{"compound": "AuSbF6", "space_group": "No. 2", "method": "r²SCAN", "volume of the conventional unit cell [Å³]": 131.2, "number of formula units Z": 1, "volume per atom [Å³]": 16.40}
{"compound": "Hg2Ba", "space_group": "No. 74", "method": "HSE06", "cell volume V [Å³]": 384.2, "number of formula units Z": 4, "volume per atom [Å³]": 32.02}
{"compound": "CrSrF6", "space_group": "No. 166", "method": "PBEsol", "volume of the unit cell (hexagonal axes, Z = 3) [Å³]": 297.4}
{"compound": "Cu2CaO3", "space_group": "No. 65", "method": "r²SCAN", "conventional cell volume [Å³]": 142.0, "number of atoms in the cell": 12}
{"compound": "CdS", "space_group": "P63/mmc", "method": "r2SCAN+D4", "cell volume V [Å³]": 81.62, "number of formula units Z": 2}
{"compound": "disulfur dibromide", "space_group": "No. 41", "method": "r2SCAN+rVV10", "cell volume (Z = 4) [Å³]": 457.0, "volume per atom [Å³]": 28.56}
{"compound": "CoPdAs", "space_group": "P-62m", "method": "r²SCAN", "conventional cell volume [Å³]": 120.4, "number of formula units Z": 3}
{"compound": "Ca2SbI", "space_group": "No. 166", "method": "r2SCAN+rVV10", "unit cell volume (hexagonal axes) [Å³]": 409.7, "number of atoms in the cell": 12}
{"compound": "Bi2GaBa", "space_group": "No. 15", "method": "r2SCAN+rVV10", "unit cell volume (16 atoms) [Å³]": 521.0}
{"compound": "Nb2Zr2CN", "space_group": "No. 156", "method": "MS1", "conventional cell volume [Å³]": 90.87, "number of atoms in the cell": 6, "volume per atom [Å³]": 15.15}
{"compound": "Sn2CdTe3", "space_group": "No. 139", "method": "r²SCAN", "cell volume V [Å³]": 370.0, "number of atoms in the cell": 12}
{"compound": "In2Zn2Sc2YLa", "space_group": "No. 115", "method": "r2SCAN+SOC", "cell volume [Å³]": 191.7, "number of formula units Z": 1}
{"compound": "CoLa2As4", "space_group": "No. 6", "method": "r²SCAN", "volume of the unit cell (Z = 1) [Å³]": 163.0, "volume per atom [Å³]": 23.29}
{"compound": "gallium fluoride", "space_group": "No. 167", "method": "r²SCAN", "unit cell volume (hexagonal axes, Z = 6) [Å³]": 276.5}
{"compound": "V2SnO5", "space_group": "No. 59", "method": "r2SCAN+rVV10", "cell volume [Å³]": 197.9, "number of atoms in the cell": 16, "volume per atom [Å³]": 12.37}
{"compound": "Cu4La2P3", "space_group": "No. 119", "method": "HSE06", "conventional cell volume (18 atoms) [Å³]": 326.8}